{"formula": "Sr-Ca-Sn compound SrCaSn", "sg": "Pnma", "case": "point defect Li_Ca, under the most favorable growth conditions for the defect", "xc": "r2SCAN with HSE06 band edges", "formation energy (EF = Eg/2) [eV]": 0.16}
{"formula": "indium aluminum phosphide (InAlP2)", "sg": "P-4m2", "case": "point defect Vac_In, under the most favorable growth conditions for the defect", "xc": "r2SCAN with HSE06 band edges", "formation energy (EF = Eg/2) [eV]": 3.33}